Simulation summary

Crystal & Symmetry & Functional & Density of electronic states g(E) within roughly 0.2 eV on either side of the Fermi level [states/eV per atom] \\
\hline
Ba$_2$Sr$_6$Ca & No. 12 & HSEsol & 1.092 \\